Simulation summary

With r²SCAN, we obtain for WPd2Pt2 (C2/m) a C44 of 132 GPa, a C55 of 93.2 GPa, a C66 of 146 GPa, a C15 of 33.7 GPa, a C25 of -4.0 GPa and a C35 of -32.3 GPa. Calculations on C4H14CuK2N6O8 (P2_1/c) with r²SCAN+rVV10 yield a C46 of -3.3 GPa. With r²SCAN, we obtain for Y2PtGeSi (C2/m) a C46 of 10.0 GPa. Calculations on HfZrO (P21/c) with r²SCAN yield a C11 of 315 GPa, a C12 of 108 GPa, a C13 of 111 GPa, a C22 of 321 GPa, a C23 of 107 GPa and a C33 of 307 GPa. Calculations on Ca2AuAs (Amm2) with r²SCAN+rVV10 yield a C11 of 96.2 GPa, a C12 of 41.6 GPa, a C13 of 41.5 GPa, a C22 of 96.2 GPa, a C23 of 25.8 GPa and a C33 of 107 GPa. With r²SCAN+rVV10, we obtain for ZrInBi (P4/nmm) a C11 of 117 GPa, a C12 of 52.6 GPa, a C13 of 27.1 GPa, a C33 of 106 GPa, a C44 of 24.6 GPa and a C66 of 74.1 GPa. Calculations on Sc2MgAu4Al (R-3m) with r²SCAN yield a C11 of 163 GPa, a C12 of 98.8 GPa, a C13 of 83.9 GPa, a C33 of 184 GPa, a C44 of 21.1 GPa and a C14 of -7.5 GPa. Calculations on C8H18Cu2I2N2 (P21/c) with r²SCAN+rVV10 yield a C11 of 20.4 GPa, a C12 of 9.1 GPa, a C13 of 6.3 GPa, a C22 of 10.7 GPa, a C23 of 7.4 GPa and a C33 of 36.1 GPa. Calculations on La3Ni2Rh2As4 (P-3m1) with r²SCAN yield a C11 of 171 GPa, a C12 of 102 GPa, a C13 of 73.4 GPa, a C33 of 161 GPa, a C44 of 57.3 GPa and a C14 of -4.7 GPa. Calculations on Ni3V2S8 (Pbam) with r²SCAN yield a C11 of 52.5 GPa, a C12 of 17.6 GPa, a C13 of 14.6 GPa, a C22 of 76.2 GPa, a C23 of 17.3 GPa and a C33 of 179 GPa. With r²SCAN, we obtain for Ca3WN4 (Pmn2_1) a C44 of 58.0 GPa, a C55 of 62.2 GPa and a C66 of 15.1 GPa. Calculations on MgPt2Al (P4/mmm) with r²SCAN yield a C11 of 273 GPa, a C12 of 85.8 GPa, a C13 of 124 GPa, a C33 of 229 GPa, a C44 of 81.1 GPa and a C66 of 68.7 GPa. With r²SCAN+rVV10, we obtain for Ni2MnTe3 (P2_1/m) a C11 of 43.1 GPa, a C12 of 22.1 GPa, a C13 of 20.1 GPa, a C22 of 66.6 GPa, a C23 of 15.2 GPa and a C33 of 72.6 GPa. Calculations on C23H27BrO4 (P1) with r²SCAN+rVV10 yield a C11 of 18.9 GPa, a C12 of 10.6 GPa, a C13 of 6.9 GPa, a C22 of 20.4 GPa, a C23 of 8.1 GPa and a C33 of 19.5 GPa. With r²SCAN+rVV10, we obtain for NiIrTe4 (P2/m) a C46 of -4.3 GPa. Calculations on LaGaAl2 (Ama2) with r²SCAN yield a C11 of 154 GPa, a C12 of 37.6 GPa, a C13 of 37.6 GPa, a C22 of 100 GPa, a C23 of 46.2 GPa and a C33 of 108 GPa.